Computed values

Compound  Symmetry  Method  Remark  Magnetic moment [μB/formula unit]
Sc₄AsTe₃  Cmmm, no. 65  r2SCAN+rVV10  -  0.00
Li₂HgBi  F-43m, no. 216  r2SCAN+rVV10  -  0.00
CdGeS₃  Cc, no. 9  DFT-r2SCAN  -  0.00
CrMnS₂  P4/mmm, no. 123  DFT-PBE  doubtful  0.25
LiAlO2  P41212  DFT-r2SCAN  -  0.00
Fe₁₁Co₇Al₂  P4/mmm, no. 123  DFT-r2SCAN  the magnetic order is undecided  40.46
CuFeOTe  P4/nmm, no. 129  rev-vdW-DF2  another spin order may be lower  3.49
Al₂S₃ (aluminum sulfide)  R-3m, no. 166  r2SCAN+rVV10  -  0.00
Na₃Cr₂SbS₆  C2/m, no. 12  DFT-r2SCAN  -  6.0
LiRhCuGe  Pnma, no. 62  DFT-r2SCAN  -  0.00
Ta₂VNi₆Ga₃  P6₃/mmc, no. 194  DFT-r2SCAN  -  0.00
Ir₄Co  R-3m, no. 166  DFT-PBEsol  -  1.63
Co₃NiSiGe  Pm, no. 6  DFT (LDA)  another spin order may be lower  0.79
Sc₃CuIn₂  P4/mmm, no. 123  DFT-r2SCAN  -  0.00
YTeBr  Cmcm, no. 63  r2SCAN+D4  -  0.00
CdI  R-3m, no. 166  r2SCAN+rVV10  -  0.00
KMg4Ge2Sb  P4/mmm  DFT-r2SCAN  -  0.00
Y₃AlO₆  Pnma, no. 62  DFT-HSE06  -  0.00
RbAlSiO4  Pna21  DFT-r2SCAN  -  0.00
Ruddlesden-Popper Sr3Mo2O7  I4/mmm  DFT-r2SCAN  -  0.00
Co2GeSi  Pmn21  DFT-r2SCAN  another spin order may be lower  1.03
RuPt₃  P4/mmm, no. 123  DFT-r2SCAN  -  0.00
FeVS₂Se₂  P-6m2, no. 187  DFT-PBE  another spin order may be lower  2.07
HfCo₂Be₃  P6/mmm, no. 191  DFT-PBE  -  0.00
BaCrS₂  P4/nmm, no. 129  DFT (LDA)  other calculations of this phase find no net moment  3.76
LiCoAl₅  P4/mmm, no. 123  DFT-r2SCAN  -  0.00
Ba7Sr16CdFe16N32  P1  DFT-r2SCAN  -  0.00
Al₂CrF₉  P-3m1, no. 164  r2SCAN+U  -  0.00
Fe₈NiRh  P1, no. 1  DFT-r2SCAN  -  24.13
KAsSeS  Cc, no. 9  r2SCAN+rVV10  -  0.00
Cs6CoZnCl10  I-42m  DFT-PBE  another spin order may be lower  3.00
Tl₂GaNp₃O₁₂  P-1, no. 2  r2SCAN+U  -  0.00